First-principles data

According to v2-sregTM, V2InN (P63/mmc) (on the lattice of Ti2InN) has a theoretical band gap of 0.00 eV. According to AM05, PbCd2S3 (P3m1, No. 156) has a theoretical band gap of 1.53 eV. According to HSE06, SrAu2CuGe (Imm2) (on the lattice of SrAu2AgGe) has a theoretical band gap of 0.00 eV. According to HSE06, FePd5Te (P4/mmm, No. 123) has a theoretical band gap of 0.00 eV. According to HSE06, Fe3PtB2 (Fmm2, No. 42) (same cell size and shape as Fe3NiB2) has a theoretical band gap of 0.00 eV. According to r2SCAN, Al3BC3 (P63cm) has a theoretical band gap of 2.09 eV. At the PBEsol-1/2 level, InAlP2 (I-42d) (on the r2SCAN structure) shows a theoretical band gap of 2.88 eV. In experiments on Al0.5In0.5P (alloy, F-43m), the smallest direct gap is 2.61 eV (film, 6e+17 carriers per cm³, p-type cladding layer in laser structure, photoreflectance). At the HSE06 level, Tl2ZnFeF6 (Immm, No. 71) shows a theoretical band gap of 3.20 eV. At the HSE06 level, Tl3PaTe4 (Cmmm, No. 65) shows a theoretical band gap of 0.62 eV. According to r²SCAN+U, K2Mn4FeAlO12 (C2/m, No. 12) has a theoretical band gap of 2.07 eV. At the PBEsol level, Ca2CoO3 (C2/m, No. 12) (remark: not the ground state) shows a theoretical band gap of 0.00 eV. At the PBEsol level, Na2PbGeSe4 (Cm, No. 8) (biaxially strained by +0.75% in the (010) plane) shows a theoretical band gap of 1.23 eV. According to HSE06, RbCoRuCl6 (C2, No. 5) has a theoretical band gap of 2.11 eV. According to HISS, TiNb11 (Cmmm, No. 65) has a theoretical band gap of 0.00 eV. According to PBEsol, Zr2Ru3In (P4/mmm, No. 123) (same cell size and shape as Ta2Ru3In) has a theoretical band gap of 0.00 eV. According to HSE06, Rb2TiSe3 (Cmcm, No. 63) has a theoretical band gap of 1.66 eV. According to HSE06, HfZr2Ni2Pd2Sb4 (Pm) has a theoretical band gap of 0.00 eV. At the HSE06 level, Tl4MnSc3Se8 (R-3m, No. 166) shows a theoretical band gap of 0.00 eV. According to HSE12s, AgCoP (F-43m, No. 216) (same cell size and shape as RhCoP) has a theoretical band gap of 0.00 eV. At the HSE06 level, Ba2SrAu6 (P6/mmm) shows a theoretical band gap of 0.00 eV. At the HSE06 level, HfTi5In2 (Cmmm, No. 65) shows a theoretical band gap of 0.00 eV. According to HSE06, SrNpO3 (Imma, No. 74) has a theoretical band gap of 3.45 eV. At the LAK level, Hf4MgC2As (P-6m2, No. 187) ([0001] axis strained uniaxially by +1.6%) shows a theoretical band gap of 0.00 eV. At the HSE06 level, ScNb3S6 (P6322, No. 182) shows a theoretical band gap of 0.72 eV.